{"formula": "wurtzite-derived Zn3WN4", "case": "native W interstitial (W_i)", "xc": "r2SCAN with HSE06 band edges", "(4+/3+) transition level above the valence band [eV]": 1.57, "(4+/3+) transition level below the conduction band [eV]": 2.28}
{"formula": "YSc5S6", "sg": "C2/m, no. 12", "xc": "r²SCAN", "ħω_p (intraband, unscreened) [eV]": 5.95, "smallest principal value of unscreened ħω_p [eV]": 5.65, "lowest plasmon energy [eV]": 2.82, "transparency bandwidth above the plasmon resonance [eV]": 0.00, "negative of the ratio of the real to the imaginary part of the permittivity at 633 nm": 2.8, "solar absorptance α_s (opaque) [%]": 26}
{"formula": "monoclinic Nb2Se3 (10-1)/orthorhombic RuP2 (010) stack", "xc": "r2SCAN+rVV10", "remark": "this method failed a lab check: work of separation", "interface separation energy [J/m^2]": 0.51}
{"formula": "Hf2Si", "sg": "Fddd", "case": "(115) surface", "xc": "r²SCAN", "WF [eV]": 4.12}
{"formula": "Ba5Si2N6", "sg": "P212121, no. 19", "case": "Co dopant on a Si site (Co_Si), at (0.19, 0.63, 0.81), Wyckoff 4a", "xc": "r2SCAN with HSE06 band edges", "remark": "further charges may be stable", "ZPL position for electron capture by a center of charge +1 [eV]": 1.25, "relaxation energy E_rel (electron capture, initial charge +1) [eV]": 0.46, "average phonon energy for electron capture in charge state +1 [meV]": 63, "lower limit of the Huang-Rhys parameter for electron capture at q = +1": 7.4, "classical barrier for electron capture by multiphonon emission at a center of charge +1 [eV]": 0.33, "PL peak position for radiative electron capture by the +1 charge state [eV]": 0.79}
{"formula": "ZnMnSnO4", "sg": "P4122, no. 91", "case": "at a temperature of 600 K", "xc": "r2SCAN+U", "50% quantile of the κ_L-weighted phonon frequency distribution [cm^-1]": 48, "90% quantile of the κ_L-weighted phonon frequency distribution [cm^-1]": 98}
{"formula": "ScAgIn2", "sg": "Fm-3m, no. 225", "xc": "HSE06", "remark": "without LO-TO splitting", "highest optical phonon frequency at Γ [cm^-1]": 188}
{"formula": "CrMnRu2", "sg": "Amm2, no. 38", "xc": "r²SCAN", "K_0 [GPa]": 182}
{"formula": "AgFeO4", "sg": "P-1, no. 2", "case": "at a temperature of 300 K", "xc": "r2SCAN+U", "κ_L [W/(m·K)]": 5.0, "lattice thermal conductivity κ_pure of isotopically pure material [W/(m·K)]": 5.0, "lattice thermal conductivity at a grain size of 100 nm [W/(m·K)]": 3.6, "lattice thermal diffusivity (D_lat) [mm²/s]": 1.8, "volumetric heat capacity at constant volume [MJ/(m³ K)]": 2.75, "mode-heat-capacity-weighted average anharmonic linewidth as a percentage of frequency": 5.1}
{"formula": "Ba3Sb4O", "sg": "P21/c, no. 14", "case": "(001) surface, terminated by Ba over Ba and Sb", "xc": "r2SCAN+rVV10", "Δz of surface Ba (positive away from the slab center) [angstrom]": -0.15}
{"formula": "KCdSb", "sg": "P63/mmc, no. 194", "xc": "PET-OMAD-S+D3(BJ) (machine-learned potential)", "K_0 [GPa]": 24}
{"formula": "Ag2Au3Zn4", "sg": "C2/m", "xc": "r²SCAN", "CIELAB lightness L*": 88, "a* (CIELAB colour)": 9, "b*": 13, "colour coordinate C* (CIELAB)": 16}
{"formula": "VCu2", "sg": "P6/mmm, no. 191", "xc": "PBEsol", "K_0 [GPa]": 189}
{"formula": "ScPdZn", "sg": "Cmcm, no. 63", "xc": "r²SCAN", "plasma frequency [eV]": 4.9, "root mean square electron velocity on the Fermi surface [×10⁶ m/s]": 0.55, "total density of states at E_F (spin up + spin down) [per eV per atom]": 0.51, "electron–phonon coupling constant λ": 0.35, "electron–phonon transport coupling constant λ_tr": 0.35, "median phonon energy weighted by α_tr²F(ω)/ω [meV]": 14}
{"formula": "Ca2In4Bi3", "sg": "C2/m", "xc": "r2SCAN+rVV10", "ε_1 at 633 nm": -15, "ε″(633 nm)": 27}
{"formula": "Tl3ReO5", "sg": "P21, no. 4", "xc": "r²SCAN", "formation enthalpy [eV per atom]": -1.28}